First-principles data

monoclinic Ba₆Sb₂PBr₃ (space group C2/m) by r2SCAN+rVV10 -> electrons per atom (filled shells, P 3p) 5.0, band centre from the valence band top (filled shells, P 3p) -0.68 eV, electrons per atom (filled shells, Br 4p) 5.8, band centre from the valence band top (filled shells, Br 4p) -4.34 eV
orthorhombic BaCaTi₂O₆ (space group Amm2) by HSE06 -> volume 13 Å³ per atom
tetragonal TaZn₂Al (space group P4/mmm) by RPA on RPBE's orbitals, for r2SCAN's lowest face -> surface energy by the RPA 2.00 J/m²
Nd3DyS6 (space group R-3) by HSE06 (remark: 4f levels left out) -> calculated least direct gap 3.56 eV
orthorhombic Mg₂GeO₄ (space group Imma) by HSE06 -> longest distance from Mg to its first shell of neighbours 2.124 Å
tetragonal Zn₅In₂S₈ (space group I4̄m2) by r2SCAN -> largest longitudinal e 0.15 C/m², largest longitudinal d 1.9 pC/N, largest shear d 3.4 pC/N, size of hydrostatic d 0.0 pC/N, largest longitudinal g 23.1 mV m/N, largest thickness coupling k2 0.3 %
orthorhombic PbY₂IrO₈ (space group Cmmm) by r2SCAN -> nearest neighbours (Ir–O) 1.87 Å, nearest neighbours (Pb–O) 2.10 Å, nearest neighbours (Y–O) 2.18 Å
hexagonal Zr₆CoPd₂ (space group P6̄2m) by r2SCAN -> field gradient Vzz (Co) 5.81 ×10²¹ V/m², field gradient's asymmetry (Co) 0.00, quadrupole coupling size (Co) 59.0 MHz, highest NQR line (Co) 12.7 MHz, field gradient Vzz (Pd) 6.30 ×10²¹ V/m², field gradient's asymmetry (Pd) 0.00